Calculated properties

- tetragonal Nb5V2 (I4/mmm): r²SCAN E above hull 56 meV atom⁻¹, atomisation energy per atom 5.90 eV atom⁻¹, DOS at the Fermi level 1.11 per eV per atom, γ_band 18.34 mJ/(mol K²), D_calc 7.91 g/cc
- monoclinic Hf2TiS4 (C2/m): r²SCAN E above hull 55 meV atom⁻¹, atomisation energy per atom 5.85 eV atom⁻¹, DOS at the Fermi level 0.35 per eV per atom, γ_band 5.81 mJ/(mol K²), D_calc 6.68 g/cc, formation energy with SOC -1.674 eV atom⁻¹
- NbNiPd (Cmcm): r²SCAN E above hull 15 meV atom⁻¹, atomisation energy per atom 5.40 eV atom⁻¹, DOS at the Fermi level 0.55 per eV per atom, γ_band 3.90 mJ/(mol K²), D_calc 10.09 g/cc
- orthorhombic Y2Pt2Al (Immm): r²SCAN E above hull 62 meV atom⁻¹, atomisation energy per atom 5.86 eV atom⁻¹, DOS at the Fermi level 0.59 per eV per atom, γ_band 6.90 mJ/(mol K²), D_calc 9.51 g/cc, formation energy with SOC -1.211 eV atom⁻¹
- MnCr2MoO8 (Cmmm): r2SCAN+U E above hull 38 meV atom⁻¹, DOS at the Fermi level 0.27 per eV per atom, γ_band 7.7 mJ/(mol K²), D_calc 5.29 g/cc
- tetragonal LaPdAuSn2 (I-4m2): r²SCAN E above hull 65 meV atom⁻¹, atomisation energy per atom 4.32 eV atom⁻¹, DOS at the Fermi level 0.38 per eV per atom, γ_band 4.50 mJ/(mol K²), D_calc 9.48 g/cc, formation energy with SOC -0.732 eV atom⁻¹
- orthorhombic Ti4VIr5 (Pmmm): r²SCAN E above hull 46 meV atom⁻¹, atomisation energy per atom 6.76 eV atom⁻¹, DOS at the Fermi level 0.56 per eV per atom, γ_band 13.2 mJ/(mol K²), D_calc 13.68 g/cc, formation energy with SOC -0.856 eV atom⁻¹
- CaPd6In5 (Cmmm): r²SCAN E above hull 21 meV atom⁻¹, atomisation energy per atom 3.85 eV atom⁻¹, DOS at the Fermi level 0.32 per eV per atom, γ_band 9.0 mJ/(mol K²), D_calc 9.65 g/cc
- ScHfNi4Ga2 (P-6m2): r²SCAN E above hull 10 meV atom⁻¹, atomisation energy per atom 4.92 eV atom⁻¹, DOS at the Fermi level 0.65 per eV per atom, γ_band 12.16 mJ/(mol K²), D_calc 8.74 g/cc, formation energy with SOC -0.590 eV atom⁻¹
- tetragonal Zr5Co2Au (I4/mcm): r²SCAN E above hull 68 meV atom⁻¹, atomisation energy per atom 5.44 eV atom⁻¹, DOS at the Fermi level 0.68 per eV per atom, γ_band 12.88 mJ/(mol K²), D_calc 8.43 g/cc, formation energy with SOC -0.295 eV atom⁻¹
- tetragonal La2AuAl7 (P-4m2): r²SCAN E above hull 38 meV atom⁻¹, atomisation energy per atom 4.16 eV atom⁻¹, DOS at the Fermi level 0.24 per eV per atom, γ_band 5.7 mJ/(mol K²), D_calc 5.26 g/cc, formation energy with SOC -0.527 eV atom⁻¹
- monoclinic NaNiUS4 (P21/m): r²SCAN E above hull 132 meV atom⁻¹, atomisation energy per atom 4.45 eV atom⁻¹, DOS at the Fermi level 0.40 per eV per atom, γ_band 6.58 mJ/(mol K²), D_calc 5.12 g/cc, formation energy with SOC -1.168 eV atom⁻¹
- monoclinic Fe3Rh4Ir2 (C2/m): r²SCAN E above hull 84 meV atom⁻¹, atomisation energy per atom 5.64 eV atom⁻¹, DOS at the Fermi level 0.93 per eV per atom, γ_band 19.80 mJ/(mol K²), D_calc 13.24 g/cc, formation energy with SOC -0.085 eV atom⁻¹
- orthorhombic LaRhZnIn3 (Pmma): r²SCAN E above hull 0.0 meV atom⁻¹, atomisation energy per atom 3.62 eV atom⁻¹, DOS at the Fermi level 0.34 per eV per atom, γ_band 4.80 mJ/(mol K²), D_calc 8.19 g/cc
- tetragonal Zr2Pd (I4/mcm): r²SCAN E above hull 15 meV atom⁻¹, atomisation energy per atom 5.64 eV atom⁻¹, DOS at the Fermi level 1.03 per eV per atom, γ_band 7.32 mJ/(mol K²), D_calc 7.93 g/cc; vs experiment: Zr2Pd (amorphous): density 7.97 g/cm³ (melt-spun metallic glass, nominal composition)
- orthorhombic HfVGa (Imma): r²SCAN E above hull 39 meV atom⁻¹, atomisation energy per atom 5.03 eV atom⁻¹, DOS at the Fermi level 0.58 per eV per atom, γ_band 4.11 mJ/(mol K²), D_calc 9.81 g/cc, formation energy with SOC -0.404 eV atom⁻¹
- tetragonal NiRh18Zn10B8 (P4/mbm): r²SCAN E above hull 26 meV atom⁻¹, atomisation energy per atom 4.95 eV atom⁻¹, DOS at the Fermi level 0.28 per eV per atom, γ_band 24.8 mJ/(mol K²), D_calc 9.87 g/cc
- Co3InB (Pm-3m): r²SCAN E above hull 149 meV atom⁻¹, atomisation energy per atom 4.52 eV atom⁻¹, DOS at the Fermi level 0.38 per eV per atom, γ_band 4.55 mJ/(mol K²), D_calc 8.71 g/cc
- tetragonal Mg2Ni5B2As (P4/mbm): r²SCAN E above hull 110 meV atom⁻¹, atomisation energy per atom 4.51 eV atom⁻¹, DOS at the Fermi level 0.46 per eV per atom, γ_band 10.8 mJ/(mol K²), D_calc 6.61 g/cc
- orthorhombic La2InN (Cmcm): r²SCAN E above hull 45 meV atom⁻¹, atomisation energy per atom 4.83 eV atom⁻¹, DOS at the Fermi level 0.56 per eV per atom, γ_band 5.32 mJ/(mol K²), D_calc 6.91 g/cc
- BaSrPdZn (R3m): r2SCAN+rVV10 E above hull 0.0 meV atom⁻¹, atomisation energy per atom 3.01 eV atom⁻¹, DOS at the Fermi level 0.52 per eV per atom, γ_band 4.88 mJ/(mol K²), D_calc 4.72 g/cc
- monoclinic CaPdUSe3 (P21/m): r²SCAN E above hull 63 meV atom⁻¹, atomisation energy per atom 4.72 eV atom⁻¹, DOS at the Fermi level 0.24 per eV per atom, γ_band 3.42 mJ/(mol K²), D_calc 6.98 g/cc, formation energy with SOC -1.507 eV atom⁻¹
- rhombohedral La2NSe (R-3m): r²SCAN E above hull 16 meV atom⁻¹, atomisation energy per atom 5.68 eV atom⁻¹, DOS at the Fermi level 0.45 per eV per atom, γ_band 4.24 mJ/(mol K²), D_calc 6.67 g/cc
- tetragonal VFePd4 (P4/mmm): r²SCAN E above hull 32 meV atom⁻¹, atomisation energy per atom 4.51 eV atom⁻¹, DOS at the Fermi level 0.71 per eV per atom, γ_band 10.08 mJ/(mol K²), D_calc 10.26 g/cc
- tetragonal SrMg2InSi (I4mm): r²SCAN E above hull 6 meV atom⁻¹, atomisation energy per atom 2.84 eV atom⁻¹, DOS at the Fermi level 0.23 per eV per atom, γ_band 2.75 mJ/(mol K²), D_calc 3.69 g/cc
- cubic VMnRuAl (F-43m): r²SCAN E above hull 86 meV atom⁻¹, atomisation energy per atom 4.90 eV atom⁻¹, DOS at the Fermi level 0.54 per eV per atom, γ_band 5.12 mJ/(mol K²), D_calc 7.50 g/cc
- tetragonal La4YP5 (I4/m): r2SCAN+rVV10 E above hull 20 meV atom⁻¹, atomisation energy per atom 5.71 eV atom⁻¹, DOS at the Fermi level 0.03 per eV per atom, γ_band 0.6 mJ/(mol K²), D_calc 4.97 g/cc
- BaPt2Al2 (P21/c): r²SCAN E above hull 0.0 meV atom⁻¹, atomisation energy per atom 5.14 eV atom⁻¹, DOS at the Fermi level 0.42 per eV per atom, γ_band 4.90 mJ/(mol K²), D_calc 8.44 g/cc, formation energy with SOC -1.003 eV atom⁻¹
- hexagonal Sc6CrBi2 (P-62m): r²SCAN E above hull 0.0 meV atom⁻¹, atomisation energy per atom 4.03 eV atom⁻¹, DOS at the Fermi level 0.22 per eV per atom, γ_band 4.77 mJ/(mol K²), D_calc 5.72 g/cc, formation energy with SOC -0.428 eV atom⁻¹
- orthorhombic V6Mn5Ni (Immm): r²SCAN E above hull 46 meV atom⁻¹, atomisation energy per atom 4.24 eV atom⁻¹, DOS at the Fermi level 0.63 per eV per atom, γ_band 17.8 mJ/(mol K²), D_calc 6.79 g/cc
- orthorhombic Y2Pt5Cu5 (Pmmm): r²SCAN E above hull 23 meV atom⁻¹, atomisation energy per atom 5.32 eV atom⁻¹, DOS at the Fermi level 0.32 per eV per atom, γ_band 9.0 mJ/(mol K²), D_calc 12.53 g/cc, formation energy with SOC -0.619 eV atom⁻¹
- monoclinic Tl5Rh2Cl12 (C2/m): r2SCAN+rVV10 E above hull 84 meV atom⁻¹, atomisation energy per atom 3.08 eV atom⁻¹, DOS at the Fermi level 0.11 per eV per atom, γ_band 4.8 mJ/(mol K²), D_calc 5.70 g/cc, formation energy with SOC -0.978 eV atom⁻¹